## cubic CdSe (space group No. 216)
OFR2 results
conventional cell volume: 226.0 Å³
number of formula units Z: 4

## ordered W1.5Mo1.5Al (space group No. 115)
r2SCAN results
unit cell volume (8 atoms): 123.3 Å³

## Be3 Hg1 S2 Se2 (space group No. 35)
HSE06 results
unit cell volume: 293.3 Å³
number of formula units Z: 2
volume per atom: 18.33 Å³

## Pd2 Si1 (space group No. 139)
r2SCAN results
cell volume V: 84.30 Å³
number of atoms in the cell: 6

## B1 F7 S1 (space group No. 11)
r2SCAN+rVV10 results
cell volume: 248.6 Å³
number of atoms in the cell: 18

## CuPt-ordered Ga0.5Al0.5As
r2SCAN results
unit cell volume (hexagonal axes, 12 atoms): 273.9 Å³

## Ag2 O1 (space group No. 225)
PBE results
cell volume V (Z = 4): 190.9 Å³

## ordered Mg0.25Zn0.75Se (space group No. 121)
r2SCAN results
volume of the unit cell: 377.6 Å³
number of atoms in the cell: 16
volume per atom: 23.60 Å³